Crystal & Symmetry & System & Method & Theoretical energy band gap [eV] \\
\hline
rhombohedral ordered In$_{0.5}$Al$_{0.5}$Sb & R3m, No. 160 & -0.75% (0001) biaxial strain & PBEsol+D3 & 0.35 \\